crystal & space group & method & result \\
\hline
ReLi2O3 & #123 & r2SCAN & volume of the unit cell 64.56 Å³; number of atoms in the cell 6 \\
chalcopyrite MgSiAs2 & I-42d & SevenNet-l3i5 (machine-learned potential) & volume of the unit cell (16 atoms) 385.6 Å³ \\
WRbO3 & #221 & optB86b-vdW & volume of the unit cell 63.24 Å³; number of atoms in the cell 5 \\
LiCo2AsP & P4/mmm & r2SCAN & volume of the unit cell (10 atoms) 133.8 Å³; volume per atom 13.38 Å³ \\
CaCs2ClI3 & #71 & r2SCAN & volume of the unit cell (Z = 2) 651.8 Å³; volume per atom 46.56 Å³ \\
Cu2MgSr & #59 & r2SCAN & volume of the unit cell (8 atoms) 183.6 Å³ \\
monoclinic arsenic telluride & - & SCAN & volume of the unit cell 592.2 Å³; number of atoms in the cell 20; volume per atom 29.61 Å³ \\
nickel oxide (NiO) & #166 & LDA & volume of the unit cell (hexagonal axes) 50.36 Å³; number of formula units Z 3 \\